PBEsol, with HSE06's band energies run on AgAlMg2Te4 in I-42m, carriers: electrons finished: acoustic phonons' share of the electrons' resistance, to the nearest 5% = 5 %, electrons' density-of-states mass on HSE06's bands = 0.17 mₑ